Calculated properties

formula  space group  theory  result
Hf3CN2  P-3m1, #164  PET-OMAD-S (machine-learned potential)  volume of the unit cell 70.03 Å³; number of formula units Z 1
Hf2Rh3  I4/mmm, #139  PBEsol  cell volume 162.1 Å³; number of atoms in the cell 10
Nb3V2Ga4Sn2  Pmmn, #59  PBE  cell volume (22 atoms) 394.2 Å³
Si2CGe  Pmn21, #31  r2SCAN  cell volume 119.1 Å³; number of atoms in the cell 8